- (010)-oriented double perovskite strontium yttrium tantalate surface, film thickness 5.9 Å: HISS+SOC surface ionisation energy 6.42 eV
- (001)-oriented monoclinic HgRbSbSe3 surface [P2_1/c, monoclinic], Sb-terminated, with Se beneath, from the bulk band edges: r2SCAN+rVV10 surface ionisation energy 4.53 eV
- CaAl2O4 [P21/m], (010) surface, ending in CaAl2O4 over CaAl2O4, from the bulk band edges: r2SCAN meta-GGA surface ionisation energy 5.61 eV
- (001)-oriented orthorhombic Nd2S5U surface [Pnma, orthorhombic], S-terminated, with 3 S beneath, from the bulk band edges: r2SCAN meta-GGA (remark: 4f levels left out) surface ionisation energy 5.15 eV
- (01-12)-oriented rhombohedral B2GeMnO6 surface [R-3, rhombohedral], B-terminated, with O beneath, from the bulk band edges: r2SCAN+U surface ionisation energy 7.13 eV
- ZnSiAsP [I212121], (102) surface: r2SCAN+rVV10 surface ionisation energy 5.45 eV
- (010)-oriented monoclinic F4In2Mg surface [C2/c, monoclinic], terminated by 2 In, with 2 F and MgF2 beneath, from the bulk band edges: HSE06 hybrid DFT surface ionisation energy 4.45 eV
- (11-1)-oriented triclinic C17H9Cl2NO3Pb surface [P-1, triclinic], terminated by H (out of C2HCl), with C, 2 H, 2 C, 2 C, OH, C2Cl (out of C2HCl) and Cl beneath, from the bulk band edges: r2SCAN+rVV10 surface ionisation energy 6.01 eV
- (112)-oriented tetragonal Ag2MgSe4Sn surface [I-4, tetragonal], terminated by Se (out of 4 Se), with Ag2MgSn beneath, from the bulk band edges: HSE06 hybrid DFT surface ionisation energy 7.01 eV
- (001)-oriented tetragonal AsCuMg surface [P4/nmm, tetragonal], Mg-terminated, with As beneath, from the bulk band edges: r2SCAN meta-GGA surface ionisation energy 3.07 eV
- (010)-oriented monoclinic Ni3O16P4Sn surface [Pm, monoclinic], terminated by 2 O, with Ni2P2O4 beneath, from the bulk band edges: r2SCAN meta-GGA surface ionisation energy 8.12 eV
- Ge2SeTe, ultrathin sheet: r2SCAN meta-GGA (remark: doubtful) ionisation energy 4.08 eV
- (111)-oriented monoclinic Na2O3Ru surface [C2/c, monoclinic], O-terminated, with O beneath, from the bulk band edges: r2SCAN meta-GGA surface ionisation energy 3.41 eV
- (10-11)-oriented hexagonal Ba3NiO9Sb2 surface [P6_3/mmc, hexagonal], BaO-terminated, with a half-occupied layer of Ni and BaO beneath, from the bulk band edges: r2SCAN+U surface ionisation energy 4.76 eV
- triclinic CuC2S2O6F6 (cupric triflate) [P-1, triclinic], (111) face, CS-terminated, with OF beneath, from the bulk band edges: r2SCAN+rVV10 surface ionisation energy 6.69 eV
- Li2SrGeS4 [I-42m], (101) surface, ending in half a plane of Sr over S, from the bulk band edges: r2SCAN meta-GGA surface ionisation energy 4.76 eV